Simulation summary

Crystal, Symmetry, Case, Method, Remark, Result
Mg3BN3, P63/mmc, "Li on Mg's site, site 4f at 1/3 2/3 0.12", r2SCAN with HSE06 band edges, further charges may be stable, (0/−1) defect level above the top of the valence band 1.14 eV; (0/−1) defect level below the bottom of the conduction band 1.39 eV
rhombohedral Ba3MgPtO6, No. 167, T = 600 K, DFT-r2SCAN, -, median phonon mean free path for heat conduction 15 nm; median phonon group velocity (heat-carrying modes) 2.5 km s⁻¹; median τ of heat-carrying phonons 5.1 ps